Computed values

formula  symmetry  functional  unconventional spin Hall conductivity (r²SCAN, spin polarisation along the spin flow) [ħ/e S/cm]  r2SCAN SHC [ħ/e S/cm]
Hf3InN  Cmcm  r2SCAN, intrinsic part, bands filled at 300 K  97  -302
Cu$_{6}$ZnAl$_{3}$  P3m1  r2SCAN, intrinsic part, bands filled at 300 K  76  101